Simulation summary

PET-OMAD-S (machine-learned potential) gives cubic La4PTe3 in Pm-3m a transverse sound velocity vt of the polycrystalline aggregate of 1.487 km s⁻¹ and a Debye temperature from elastic wave velocities of 158.8 K. PET-OMAD-S (machine-learned potential) predicts that L12-ordered AgAu3 has a transverse sound velocity vt of the polycrystalline aggregate of 1.284 km s⁻¹ and a Debye temperature from elastic wave velocities of 169.0 K. GGA-PBEsol predicts that rhombohedral GaBP2 in R3m (+4.5% uniaxial strain parallel to [11-20]) has a transverse sound velocity vt of the polycrystalline aggregate of 4.483 km s⁻¹ and a Debye temperature from elastic wave velocities of 584.1 K. PET-OMAD-S (machine-learned potential) gives trigonal Ti3RuOs2 in P-3m1 a transverse sound velocity vt of the polycrystalline aggregate of 3.066 km s⁻¹ and a Debye temperature from elastic wave velocities of 419.4 K. PET-OMAD-S (machine-learned potential) gives cubic Cu3Pt in Pm-3m a transverse sound velocity vt of the polycrystalline aggregate of 2.144 km s⁻¹ and a Debye temperature from elastic wave velocities of 310.9 K. PET-OMAD-S (machine-learned potential) predicts that cubic Sc3PbSe4 in Pm-3m has a transverse sound velocity vt of the polycrystalline aggregate of 2.219 km s⁻¹ and a Debye temperature from elastic wave velocities of 264.0 K. GGA-PBE gives HfTiS4 in Pc a transverse sound velocity vt of the polycrystalline aggregate of 2.783 km s⁻¹ and a Debye temperature from elastic wave velocities of 344.0 K. LAK gives trigonal Al3AsSb2 in P3m1 a transverse sound velocity vt of the polycrystalline aggregate of 3.085 km s⁻¹ and a Debye temperature from elastic wave velocities of 334.0 K. GGA-PBEsol gives cubic ordered ZnSe0.25S0.75 in P-43m a transverse sound velocity vt of the polycrystalline aggregate of 2.709 km s⁻¹ and a Debye temperature from elastic wave velocities of 332.2 K. PET-OMAD-S (machine-learned potential) gives tetragonal ordered BeTe0.5Se0.5 in P-4m2 a transverse sound velocity vt of the polycrystalline aggregate of 2.976 km s⁻¹ and a Debye temperature from elastic wave velocities of 365.3 K. PET-OMAD-S (machine-learned potential) gives cubic ordered Cs0.75Rb0.25Br in Pm-3m a transverse sound velocity vt of the polycrystalline aggregate of 1.259 km s⁻¹ and a Debye temperature from elastic wave velocities of 117.6 K. GGA-PBEsol gives cubic NbMo in Pm-3m a transverse sound velocity vt of the polycrystalline aggregate of 3.014 km s⁻¹ and a Debye temperature from elastic wave velocities of 397.4 K. In experiments on Nb0.5Mo0.5 (alloy, bcc, Im-3m), the Debye temperature is 380 K (calorimetric).